{"compound": "Sc2Sr3Si3O12", "space_group": "Ia-3d", "method": "hybrid DFT (HSE06)", "calculated least direct gap [eV]": 5.51, "calculated band gap with spin-orbit coupling [eV]": 5.51}
{"compound": "Rb2ICl", "space_group": "R-3m", "method": "hybrid DFT (HSE06)", "calculated least direct gap [eV]": 4.88, "calculated band gap with spin-orbit coupling [eV]": 4.54, "calculated least direct gap with spin-orbit coupling [eV]": 4.54}
{"compound": "Ti3Ca4Sr4Ge5O24", "space_group": "P1", "method": "hybrid DFT (HSE06)", "calculated least direct gap [eV]": 4.40, "calculated band gap with spin-orbit coupling [eV]": 4.39}
{"compound": "W2Gd2O9", "space_group": "Pbcn", "method": "hybrid DFT (HSE06)", "calculated least direct gap [eV]": 3.87, "calculated band gap with spin-orbit coupling [eV]": 3.68}